Calculated properties

Crystal  Symmetry  Theory  Result
face-centered cubic Al  -  PBE  unit cell volume (4 atoms) 65.87 Å³
LiO  Pnma  HSE06  unit cell volume (16 atoms) 128.9 Å³; volume per atom 8.058 Å³
Pb6CdS7  I4/mmm  r²SCAN+rVV10  unit cell volume (28 atoms) 714.8 Å³
Cd2AsI  No. 33  r²SCAN+rVV10  unit cell volume (16 atoms) 531.2 Å³
KHfPBr2  No. 187  PW91  volume of the conventional unit cell 157.2 Å³; number of atoms in the cell 5
CoPtCu2  No. 119  MACE-MPA-0 (machine-learned potential)  conventional cell volume (8 atoms) 101.9 Å³
HfTaSe  No. 129  rev-vdW-DF2  volume of the conventional unit cell 118.3 Å³; number of formula units Z 2
W3VS6Se2  P3m1  rVV10  unit cell volume (Z = 1) 229.4 Å³